{"compound": "Rb2CaHf3O8", "space_group": "No. 160", "method": "r²SCAN", "mh* (ab plane) [m₀]": 2.6, "mh* (∥ c) [m₀]": 10}
{"compound": "BaCaSbI", "space_group": "No. 166", "method": "r²SCAN+rVV10", "mh* (ab plane) [m₀]": 6.4, "mh* (∥ c) [m₀]": 9.6}
{"compound": "samarium orthovanadate", "space_group": "No. 141", "method": "r²SCAN", "mh* (ab plane) [m₀]": 3.6, "mh* (∥ c) [m₀]": 7.2}
{"compound": "Zr2ON2", "space_group": "No. 1", "method": "r²SCAN", "hole eff. mass (16° from [1−11]) [m₀]": 1.4, "mh* (20° from c*) [m₀]": 2.6, "hole eff. mass (9° from [110]) [m₀]": 5.1}
{"compound": "Tl2CuNiCl6", "space_group": "No. 139", "method": "r²SCAN+U", "mh* (ab plane) [m₀]": 1.3, "mh* (∥ c) [m₀]": 13}
{"compound": "As2Te2O9", "space_group": "Cc", "method": "r²SCAN", "b-axis hole mass mh,b [m₀]": 3.2, "hole band mass in a direction inclined at 4° to [100] [m₀]": 3.4, "mh* (4° from c*) [m₀]": 5.0}
{"compound": "aluminium monoselenide", "space_group": "No. 187", "method": "r²SCAN+rVV10", "mh* (ab plane) [m₀]": 3.2, "mh* (∥ c) [m₀]": 0.21}